Calculated properties

RuAl(110) on CdF2(111) (fluorite structure) by r²SCAN+rVV10 (remark: this method failed its lab check) => work of separation 0.97 J/m², work of adhesion (at most twice the metal's surface energy) 0.97 J/m², contact angle 130 degrees
hexagonal CdS(101̄0)/rhombohedral CaGa₂As₂(112̄0) interface by r²SCAN+rVV10 => work of separation 0.680 J/m², shortest distance across 2.37 Å, interface dipole 0.774 eV
Li(110) on top of W-ended CuAl2-type W₂B(001) by r²SCAN+rVV10 => work of separation 2.32 J/m², work of adhesion (at most twice the metal's surface energy) 1.10 J/m², contact angle 0 degrees, spacing 2.34 Å
cubic Si(100)/rhombohedral CaPtF₆(112̄0) interface by r²SCAN+rVV10 => work of separation 4.03 J/m², shortest distance across 1.60 Å, interface dipole -0.907 eV
Fm-3m Cu(110) on P63mc CdSe(11-20) by r²SCAN+rVV10 (remark: this method failed a lab check: work of separation) => work of separation 1.36 J/m²
tetragonal NbIr(101)/rhombohedral CaSnO₃(0001) interface by r²SCAN+rVV10 (remark: this method failed a lab check: work of separation) => work of separation 1.55 J/m²
cubic Al(111)/orthorhombic BiGaO₃(100) interface, fit 3 by r²SCAN+rVV10 (remark: this method failed a lab check: work of separation) => work of separation 1.81 J/m²
cubic Ca(110)/cubic CsPbF₃(110) interface by r²SCAN+rVV10 (remark: this method failed a lab check: work of separation) => work of separation 1.03 J/m²
orthorhombic Bi₂GeO₅(110)/tetragonal BaTiO₃(110) interface by r²SCAN+rVV10 => work of separation 1.20 J/m², shortest distance across 2.11 Å, interface dipole -0.0878 eV
hexagonal BeO(101̄0)/orthorhombic AlGaN₂(010) [wurtzite (10-10)] interface by r²SCAN+rVV10 => work of separation 0.966 J/m², shortest distance across 1.70 Å, interface dipole -0.0248 eV
BL ThLaTe₆ by r²SCAN+rVV10 (remark: this method failed a lab check: work of separation) => work of separation 0.369 J/m²
monoclinic Bi₂Se₃O₁₀(100)/orthorhombic GdAlO₃(001) interface by r²SCAN+rVV10 => work of separation 0.82 J/m², shortest distance across 1.81 Å, interface dipole 1.07 eV